First-principles data

CaPdAlSi$_2$ (space group I-4m2, #119) by r²SCAN -> elastic constant (C11) 170 GPa, elastic constant (C12) 51.3 GPa, elastic constant (C13) 66.0 GPa, elastic constant (C33) 219 GPa, elastic constant (C44) 63.4 GPa, elastic constant (C66) 37.0 GPa
SnH$_4$ (tin tetrahydride) (space group C2/c, #15) by HSE -> computed band gap 5.8 eV
FeSi4P4 (space group P1), electrons by HSE06+SOC -> Seebeck coefficient at 300 K (doping 1e+18 per cm³) -472 μV/K, Seebeck coefficient at 300 K (doping 1e+19 per cm³) -278 μV/K, Seebeck coefficient at 300 K (doping 1e+20 per cm³) -122 μV/K, Seebeck coefficient at 300 K (doping 1e+21 per cm³) -33 μV/K
ScBi$_2$S$_4$Cl (space group C2/m, #12) by GGA-PBEsol -> formation energy -1.0 eV per atom